DFT results

- Na$_3$Zn$_2$PdO$_6$ in C2/m: r2SCAN unit-cell volume (Z = 2) 257.0 Å³, volume per atom 10.71 Å³
- Al4PN3 in Pm-3m: LDA volume of the unit cell (8 atoms) 80.93 Å³
- Ag$_2$ZnCl$_4$ in Aem2: PET-MAD-S 1.6 (machine-learned potential) unit cell volume (Z = 4) 721.0 Å³, volume per atom 25.75 Å³
- Hf3SnC4 in Pm: r2SCAN volume of the unit cell 111.3 Å³, number of formula units Z 1
- MgMn$_2$Pt$_9$ in P4/mmm: r2SCAN volume of the unit cell 180.4 Å³, number of formula units Z 1, volume per atom 15.03 Å³
- Fe$_3$Co$_3$Pd$_2$PtNi$_3$ in Pm: PBEsol unit cell volume (Z = 1) 141.9 Å³
- LuTaO$_4$ (lutetium tantalate) in Pnc2: PBE conventional cell volume (12 atoms) 154.1 Å³
- PbAl$_2$SnO$_6$ in P4/mmm: SCAN cell volume (10 atoms) 102.2 Å³
- NbCr$_2$Si$_6$ in C222: PET-MAD-S 1.6 (machine-learned potential) unit cell volume (18 atoms) 227.8 Å³, volume per atom 12.65 Å³
- LaScBiAlO6 in R3: PBE volume of the unit cell (hexagonal axes, Z = 3) 401.7 Å³, volume per atom 13.39 Å³
- Ag$_7$Cu$_2$ in C2/m: EAM (force field) volume of the conventional unit cell (18 atoms) 290.3 Å³
- Bi$_2$TeS$_2$ in Pnma: r²SCAN+rVV10 volume of the conventional unit cell 597.6 Å³, number of atoms in the cell 20